DFT results

Crystal	Space group	Method	Result
beta-Ta2N	-	r²SCAN	Bader volume averaged over Ta sites 15.1 Å³; Bader volume averaged over N sites 9.6 Å³
pyrite-type CuS2	-	r2SCAN+rVV10	Bader volume averaged over Cu sites 10.9 Å³; Bader volume averaged over S sites 18.4 Å³
BiAl5Ba5	P-6m2, #187	r²SCAN	Bader volume averaged over Ba sites 31.1 Å³; Bader volume averaged over Al sites 28.5 Å³; Bader volume averaged over Bi sites 62.4 Å³
Cu2IBr	I-42d, #122	r2SCAN+rVV10	Bader volume averaged over Cu sites 15.9 Å³; Bader volume averaged over I sites 36.4 Å³; Bader volume averaged over Br sites 29.5 Å³